## Y2Sc3O7 (C2/m)
PBE results
total magnetic moment: 0.00 μB per formula unit

## GeO5Sr3 (P4/ncc, No. 130)
r2SCAN results
total magnetic moment: 0.00 μB per formula unit

## MnPt12Zn3 (Im-3m, No. 229)
WC results
remark: another spin order may be lower
total magnetic moment: 3.92 μB per formula unit

## Heusler MnRu2Si
HSEsol results
remark: in its own antiferromagnetic order
total magnetic moment: 0.00 μB per formula unit

## BaCa4Sr9 (P6_3/mmc, No. 194)
r2SCAN results
total magnetic moment: 0.00 μB per formula unit

## Ca3F4S8Sb4Sr (P1, No. 1)
r²SCAN+rVV10 results
total magnetic moment: 0.00 μB per formula unit

## Y2O3 (R-3c)
PBEsol results
total magnetic moment: 0.00 μB per formula unit

## BiFeS3 (R3m)
PBEsol results
remark: another spin order may be lower
total magnetic moment: 2.69 μB per formula unit

## Zn3Ta4O13 (P-1)
r2SCAN results
total magnetic moment: 0.00 μB per formula unit

## CdF3Tl (I4/mcm, No. 140)
PBE results
total magnetic moment: 0.00 μB per formula unit

## Pt2Sn3Sr3 (P-62m, No. 189)
r2SCAN results
total magnetic moment: 0.00 μB per formula unit

## NaNbO2 (R-3m, No. 166)
PBEsol results
total magnetic moment: 0.00 μB per formula unit

## AlCdCuHgTe5Zn (P1, No. 1)
r²SCAN+rVV10 results
total magnetic moment: 0.00 μB per formula unit

## Ba2O8Sn3 (C2/m, No. 12)
HSE06 results
total magnetic moment: 0.00 μB per formula unit

## RuH3 (R-3c)
r2SCAN results
remark: another spin order may be lower
total magnetic moment: 0.89 μB per formula unit

## BaNi2TiO6 (Cmc21)
r²SCAN+U results
total magnetic moment: 0.00 μB per formula unit

## Au2Ca3La (Pmc2_1, No. 26)
r2SCAN results
total magnetic moment: 0.00 μB per formula unit

## Ca3Hf3O14PaTa (R-3m, No. 166)
r2SCAN results
total magnetic moment: 0.00 μB per formula unit

## Cu5FTe2 (P4/mmm, No. 123)
r²SCAN+rVV10 results
total magnetic moment: 0.00 μB per formula unit

## Be3N2 (P6_3/mmc, No. 194)
r²SCAN+rVV10 results
total magnetic moment: 0.00 μB per formula unit

## FeHfTa4 (C2/m, No. 12)
AM05 results
total magnetic moment: 0.16 μB per formula unit

## B2CoRuTh (C2/c, No. 15)
r2SCAN results
total magnetic moment: 0.00 μB per formula unit

## O5Sb2Zn (Pbca, No. 61)
r2SCAN results
total magnetic moment: 0.00 μB per formula unit

## CoRh4Si2 (R-3m)
r2SCAN results
total magnetic moment: 0.00 μB per formula unit

## AlInN4Sn3 (Pc, No. 7)
r²SCAN+rVV10 results
total magnetic moment: 0.00 μB per formula unit

## GeNa2O3 (Cmc2_1, No. 36)
HSE06 results
total magnetic moment: 0.00 μB per formula unit

## IrLuSi3 (I4mm, No. 107)
r2SCAN results
total magnetic moment: 0.00 μB per formula unit

## La6Ni4RuAl3Sn (P-6m2)
r2SCAN results
total magnetic moment: 0.00 μB per formula unit

## As4Ga2MgSi (Pmn2_1, No. 31)
r²SCAN+rVV10 results
total magnetic moment: 0.00 μB per formula unit

## At2Zr (P6_3/mmc, No. 194)
HSE06+D3 results
total magnetic moment: 0.00 μB per formula unit

## Fe4Co4Si3Ge (Pm)
HSE06 results
remark: another spin order may be lower
total magnetic moment: 16.70 μB per formula unit

## Ge2KPt (R-3m, No. 166)
r²SCAN+rVV10 results
total magnetic moment: 0.00 μB per formula unit